Computed values

With r2SCAN+rVV10, we obtain for Ba4AuZn (P4/mmm) a density of states at the Fermi level of 0.93 per eV per atom.

Calculations on Zr2Ta3Si4 (P21/c) with r²SCAN yield a C46 of -2.7 GPa.

Calculations on cubic AuSbSn (F-43m) with PBEsol yield a polycrystalline Poisson's ratio ν (Hill average) of 0.430, a longitudinal sound speed in the polycrystalline material of 3.154 km s⁻¹, an aggregate shear-wave velocity V_S of 1.103 km s⁻¹ and a Debye temperature from elastic constants of 127.1 K.

Calculations on tetragonal InSb2Zr5 (I4/mcm) with r²SCAN yield a wavelength at the reflectance minimum of 430 nm and a minimum reflectance of the dip of 38 %.

With r²SCAN, we obtain for orthorhombic ordered TiGe0.5Si0.5 (Amm2) a lightness in the CIE L*a*b* color space of 76, a CIELAB a* of -1, a CIELAB yellow-blue coordinate b* of 7 and a metric chroma C*_ab of 8.

Calculations on Sr4Mg5La (P4/mmm) with optB88-vdW yield a calculated band gap of 0.0 eV.

With rMS-RPBEl, we obtain for triclinic C6H8Al2O4 (P-1) (remark: doubtful) a reciprocal of the direction-averaged inverse hole effective mass of 1.281 m₀.

With r²SCAN, we obtain for Sr3Ca2Mg (Cmmm) a real part of the dielectric function at 633 nm of -6.7 and an imaginary part of the dielectric function at 633 nm of 4.5.

With r2SCAN shifted to the HSE06 gap, we obtain for monoclinic NaO8Se2Tl (C2/m) a direct absorption onset at α = 1 μm⁻¹ of 4.16 eV, a calculated onset energy in excess of the band gap E_g of 0.87 eV, a direct absorption onset at α = 10 μm⁻¹ of 4.69 eV, a linear absorption coefficient (direct transitions, 589 nm) of 0.00 per μm and a limiting efficiency of a 0.5-micrometre-thick solar cell based on the direct absorption spectrum of 0.3 %.

Calculations on tetragonal Ca3S4Sn (P4/mmm) with r²SCAN (remark: has imaginary modes) yield an optical dielectric constant of 9.40, a refractive index of 3.07, a Δn of 0.916, a reflectance R (hν < E_g) of 0.258, an α_e of 33.2 Å³ per formula unit and a highest polar LO phonon frequency of 329 cm⁻¹.

Calculations on cubic Ra2CmOsO6 (Fm-3m) with r²SCAN yield a frequency of the uppermost O NQR line of 1.00 MHz.

With r²SCAN, we obtain for rhombohedral AgCl6Re (R-3) a magnitude of m_s(Re) with SOC of 1.22 μB and a total spin magnetic moment with spin-orbit coupling of 1.94 μB per formula unit.

Calculations on monoclinic C12H16Cl2CuN4O4 (P21/c) with r2SCAN+rVV10 yield an electron effective mass m_n* (density of states) of 17 m₀, a 300 K effective density of conduction-band states N_C of 1.8e+21 cm⁻³, a CB1–CB2 separation within the CBM spin channel of 0.00 eV, an energy offset to the CBM of the other spin channel of 0.48 eV, a m*_DOS,h of 14 m₀ and an effective DOS N_v (T = 300 K) of 1.3e+21 cm⁻³.

Calculations on TaPd2Cu (I4/mmm) with r²SCAN yield a density of states at the Fermi level of 0.44 per eV per atom.

Calculations on 33R-carborundum with r²SCAN yield an electron-polaron mass m_pol of 0.55 m₀ and an averaged LO-phonon energy E_LO of 121 meV.

Calculations on monoclinic AuNa4Pu3S8 (C2/m) with r²SCAN yield an on-site magnetic moment m_Au of -0.17 μB.

Calculations on orthorhombic S2SeTl2 (Cmc21) with HSE06 yield a calculated minimum vertical gap between the valence and conduction bands of 1.37 eV, a calculated band gap in the presence of spin-orbit coupling of 1.11 eV and a calculated smallest same-k valence-to-conduction gap with SOC of 1.28 eV.

Calculations on CsTl2ClF2 (P21/m) with HSE06 yield a calculated band gap of 4.0 eV.

With r2SCAN+rVV10, we obtain for Ca3BiN (P63/mmc) a √⟨u²⟩ per Cartesian component for Ca at 0 K of 0.052 angstrom, a √⟨u²⟩ per Cartesian component for Bi at 0 K of 0.038 angstrom and a √⟨u²⟩ per Cartesian component for N at 0 K of 0.059 angstrom.

With r²SCAN, we obtain for hexagonal Al3IrY10 (P63/mmc) an ω_p of 1.67 eV, a root-mean-square Fermi velocity of 1.77 ×10⁵ m/s, a λ × ρ_0 of 34.7 ×10⁻¹⁶ Ω m², a minimum unscreened plasma frequency of 1.21 eV, a largest intraband plasma frequency of 1.86 eV and a figure of merit ρλ along the optimal transport axis of 28.0 ×10⁻¹⁶ Ω m².

With r²SCAN, we obtain for N on C's site next to interstitial C in C (Fd-3m) a complex binding energy (positive = bound) for (N(C)-C(i))^• formed from N(C)^• + C(i)^× of 2.78 eV, a complex binding energy (positive = bound) for (N(C)-C(i))^× formed from N(C)^× + C(i)^× of 5.35 eV and a complex binding energy (positive = bound) for (N(C)-C(i))′ formed from N(C)^× + C(i)′ of 5.52 eV.

With r²SCAN, we obtain for orthorhombic GeHoRh (Pnma) a reflectivity at 450 nm of 43 %, a reflectivity at 550 nm of 47 %, a reflectivity at 633 nm of 42 % and a reflectivity at 650 nm of 42 %.

Calculations on the (321) surface of BaRh2P4 (I4/mmm) with r²SCAN yield a work function Φ of 3.7 eV.

Calculations on tetragonal Ag2CoI4 (I-42m) with r2SCAN+U+rVV10 yield an electron effective mass m_n* (density of states) of 13 m₀, a 300 K effective density of conduction-band states N_C of 1.1e+21 cm⁻³, a CB1–CB2 separation within the CBM spin channel of 0.00 eV, an effective mass (holes) of 1.8 m₀, a m*_DOS,h of 3.7 m₀ and an effective DOS N_v (T = 300 K) of 1.8e+20 cm⁻³.